Simulation summary

[HSE06] 3C-GaP, (O_P–Cd_Ga) defect complex: complex binding energy (energy released on pairing) for Cd_Ga (q = -1) + O_P (q = +1) → (Cd_Ga-O_P) (q = 0) = 1.13 eV, complex binding energy (energy released on pairing) for Cd_Ga (q = -1) + O_P (q = -1) → (Cd_Ga-O_P) (q = -2) = 0.22 eV
[r2SCAN] hexagonal La₂O₃ (space group P3̄m1, #164), (Oᵢ–Ge_La) defect complex (remark: the host may rearrange around Ge_La–O_i(-3)): complex binding energy (energy released on pairing) for Ge_La (q = -1) + Oᵢ (q = -2) → (Ge_La-Oᵢ) (q = -3) = 0.40 eV